Calculations on Cr5Ta [P6/mmm] with PBEsol yield a calculated density of 9.486 g/cm³, an average distance from each atom to its closest neighbor of 2.442 Å, an a of 4.726 Å, a lattice constant c of 3.990 Å and a ⟨d⟩ from the Cr site to its 12 NNs of 2.604 Å.

Calculations on tetragonal CsMgMnSb₂ [P4₂/mmc] with r2SCAN yield a calculated density of 4.52 g/cm³, a formation energy with respect to competing phases of 34 meV atom⁻¹, an E_coh per atom of 2.65 eV atom⁻¹ and a total density of states (TDOS) at EF of 0.30 per eV per atom.

Calculations on tetragonal strontium gallium tantalate [I4/m] with r2SCAN yield a calculated density of 7.07 g/cm³, a formation energy with respect to competing phases of -35 meV atom⁻¹ and an E_coh per atom of 6.19 eV atom⁻¹.

Calculations on Cs2Zr9Ir12Al5Sb2 [P-4m2] with r2SCAN yield a calculated density of 10.35 g/cm³, a formation energy with respect to competing phases of 107 meV atom⁻¹, an E_coh per atom of 6.24 eV atom⁻¹ and a total density of states (TDOS) at EF of 0.44 per eV per atom.

With r2SCAN+rVV10, we obtain for amorphous La58Zr42 oxide (remark: a learned potential made the glass) a mass density (ρ) of 5.92 g/cm³.

With r2SCAN, we obtain for monoclinic Ca₄Au₂SbP [P2/m] a calculated density of 6.023 g/cm³, an average distance from each atom to its closest neighbor of 3.140 Å, an a of 5.156 Å, a lattice parameter b of 5.156 Å, a lattice constant c of 7.331 Å and a β (conventional cell) of 90.02 deg.

With r2SCAN+rVV10, we obtain for amorphous Si₀.₁Sb₀.₁₄Te₀.₆₁Se₀.₁₅ (remark: a learned potential made the glass) a mass density (ρ) of 5.25 g/cm³.

With PBEsol, we obtain for tetragonal TiNbC₂ [P4/mmm] a calculated density of 6.52 g/cm³, a formation energy with respect to competing phases of 7 meV atom⁻¹ and a total density of states (TDOS) at EF of 0.32 per eV per atom.

Calculations on tetragonal SmSbTe [P4/nmm] with r2SCAN yield a calculated density of 7.53 g/cm³, a formation energy with respect to competing phases of -92 meV atom⁻¹ and a total density of states (TDOS) at EF of 0.18 per eV per atom.

With r2SCAN, we obtain for tetragonal HfCuAg₂ [P4/nmm] a calculated density of 11.11 g/cm³, an E_coh per atom of 4.02 eV atom⁻¹ and a total density of states (TDOS) at EF of 0.324 per eV per atom.

Calculations on amorphous Fe₀.₆₆Nb₀.₂B₀.₁₄ with r2SCAN (remark: a learned potential made the glass) yield a mass density (ρ) of 7.744 g/cm³, a CN_avg of 12.255, a mean nearest-neighbour bond distance of 2.593 Å and an E_form of 0.061 eV atom⁻¹.

With r2SCAN+rVV10, we obtain for amorphous Si₀.₃₁Te₀.₀₅Se₀.₆₄ (remark: a learned potential made the glass) a mass density (ρ) of 3.36 g/cm³.